| compound | space group | system | method | surface electron affinity [eV] |
|---|---|---|---|---|
| (001) PN2H surface | P212121, No. 19 | terminated by N over H, from the bulk band edges | HSE | 2.0 |